First-principles data

When Eu3Al2Ge4 (C2/m) is calculated with r²SCAN, the ρλ product along the least favorable axis is 128 ×10⁻¹⁶ Ω m² and the spin polarization P of the electric current is 76 %. We ran r²SCAN on Ag6ZnIn2 (P42/mnm) and found that its ρλ product along the least favorable axis is 10.7 ×10⁻¹⁶ Ω m². When B4Ca2NiRh4 (Fmmm) is calculated with r²SCAN, the ρλ product along the least favorable axis is 63.3 ×10⁻¹⁶ Ω m². When LaMn2Ir3 (P6/mmm) is calculated with r²SCAN, the ρλ product along the least favorable axis is 18.1 ×10⁻¹⁶ Ω m² and the spin polarization P of the electric current is 6 %. When AsCoNb4 (P4/mcc) is calculated with r²SCAN, the ρλ product along the least favorable axis is 34.4 ×10⁻¹⁶ Ω m². When FePPt (P4/nmm) is calculated with r²SCAN, the ρλ product along the least favorable axis is 80.8 ×10⁻¹⁶ Ω m². When BaNi2Ir (R-3m) is calculated with r²SCAN, the ρλ product along the least favorable axis is 111 ×10⁻¹⁶ Ω m² and the spin polarization P of the electric current is 35 %. We ran r²SCAN on Al4NiPtRu2 (R-3m) and found that its ρλ product along the least favorable axis is 18.1 ×10⁻¹⁶ Ω m². When Nb2S (P4/nmm) is calculated with r2SCAN+rVV10, the ρλ product along the least favorable axis is 41.9 ×10⁻¹⁶ Ω m². When AlBaCu2Ga2 (Cmcm) is calculated with r²SCAN, the ρλ product along the least favorable axis is 55.9 ×10⁻¹⁶ Ω m². We ran r²SCAN on RuSc2Sn2 (C2/m) and found that its ρλ product along the least favorable axis is 53.0 ×10⁻¹⁶ Ω m². When RuTe3Y4 (Cmmm) is calculated with r2SCAN+rVV10, the ρλ product along the least favorable axis is 38.6 ×10⁻¹⁶ Ω m². We ran r²SCAN on B6Hf2W (P6/mmm) and found that its ρλ product along the least favorable axis is 9.85 ×10⁻¹⁶ Ω m² and its spin polarization P of the electric current is -15 %. We ran r²SCAN on FeNi2 (C2/m) and found that its ρλ product along the least favorable axis is 10.8 ×10⁻¹⁶ Ω m² and its spin polarization P of the electric current is 83 %. We ran r²SCAN on Co2NiSc5 (I4/mcm) and found that its ρλ product along the least favorable axis is 31.5 ×10⁻¹⁶ Ω m² and its spin polarization P of the electric current is 2 %. When Cs3GaTe4 (Imm2) is calculated with r2SCAN+rVV10, the ρλ product along the least favorable axis is 592 ×10⁻¹⁶ Ω m².